Calculated properties

Mg<sub>2</sub>S<sub>4</sub>Si [I-42m, no. 121]
functional: r²SCAN+SOC
unit cell volume (14 atoms): 327.9 Å³
volume per atom: 23.42 Å³

Be<sub>2</sub>Co [P-62m, no. 189]
functional: DFT (r2SCAN)
volume of the unit cell (9 atoms): 79.74 Å³

F<sub>7</sub>RbSb<sub>2</sub> [C2/m, no. 12]
functional: DFT (r2SCAN)
cell volume V: 353.4 Å³
number of atoms in the cell: 20

GeO<sub>2</sub> [R32, no. 155]
functional: DFT (PBE)
volume of the unit cell (hexagonal axes, Z = 9): 525.2 Å³

CaSn<sub>2</sub>Te<sub>3</sub> [P-3m1, no. 164]
functional: SevenNet-0 (machine-learned potential)
cell volume: 197.1 Å³
number of atoms in the cell: 6

In<sub>2</sub>O<sub>8</sub>SbW [Cmmm, no. 65]
functional: vdW-DF-C09
unit cell volume (Z = 2): 307.1 Å³

Ba<sub>2</sub>C<sub>5</sub>Ca<sub>2</sub>Ni<sub>3</sub> [C2/m, no. 12]
functional: DFT (r2SCAN)
unit cell volume (Z = 2): 431.0 Å³
volume per atom: 17.96 Å³

Ce<sub>3</sub>S<sub>6</sub>ThY<sub>2</sub> [C2/m, no. 12]
functional: DFT (r2SCAN)
unit cell volume: 553.7 Å³
number of formula units Z: 2
volume per atom: 23.07 Å³

Al<sub>5</sub>FeY<sub>3</sub> [P-62m, no. 189]
functional: SOGGA
remark: not the ground state
unit cell volume (9 atoms): 176.2 Å³

AcAg<sub>3</sub>Cu<sub>2</sub> [P6/mmm, no. 191]
functional: DFT (r2SCAN)
unit-cell volume: 118.3 Å³
number of atoms in the cell: 6

Cs2LiVO4 [Cmc21]
functional: r²SCAN+rVV10
volume of the unit cell (Z = 4): 588.2 Å³
volume per atom: 18.38 Å³

orthorhombic CoMoSeO6 [P21212, orthorhombic]
functional: r²SCAN+U+rVV10
unit cell volume (18 atoms): 219.2 Å³

AgCaCu<sub>2</sub>Ni<sub>2</sub> [Imm2, no. 44]
functional: DFT (PBEsol)
cell volume V (12 atoms): 168.2 Å³

AlGa2PAs2 [C2/m]
functional: r²SCAN+D3(BJ)
cell volume (Z = 2): 212.5 Å³
volume per atom: 17.71 Å³

AgGeMg<sub>2</sub>Se<sub>4</sub> [I-42m, no. 121]
functional: r²SCAN+rVV10
cell volume: 421.0 Å³
number of atoms in the cell: 16

Er2ZnGe3 [Pnma]
functional: DFT (r2SCAN)
unit cell volume: 486.7 Å³
number of formula units Z: 4

cubic CaZrO3 [Pm-3m]
functional: DFT (PBE)
cell volume: 70.70 Å³
number of formula units Z: 1

MoSe<sub>4</sub>W [P-3m1, no. 164]
functional: PET-MAD-S 1.6+D3(BJ) (machine-learned potential)
volume of the conventional unit cell: 249.3 Å³
number of formula units Z: 2
volume per atom: 20.77 Å³

Au<sub>3</sub>Lu [Pmmn, no. 59]
functional: DFT (r2SCAN)
unit cell volume (Z = 2): 152.2 Å³
volume per atom: 19.03 Å³

Se<sub>2</sub>Ti [P6<sub>3</sub>/mmc, no. 194]
functional: rev-vdW-DF2
unit cell volume (6 atoms): 131.8 Å³

AuPt<sub>4</sub>U [F-43m, no. 216]
functional: PET-OMat-S (machine-learned potential)
cell volume (Z = 4): 427.7 Å³

CeHf [R-3m, no. 166]
functional: TPSS
volume of the unit cell (hexagonal axes): 145.3 Å³
number of formula units Z: 3
volume per atom: 24.22 Å³

K<sub>3</sub>NbO<sub>8</sub> [I-42m, no. 121]
functional: MACE-MPA-0 (machine-learned potential)
unit-cell volume (24 atoms): 391.1 Å³
volume per atom: 16.30 Å³

MgO<sub>7</sub>Zn<sub>6</sub> [Cm, no. 8]
functional: rigid-ion Morse (force field)
cell volume: 328.2 Å³
number of atoms in the cell: 28
volume per atom: 11.72 Å³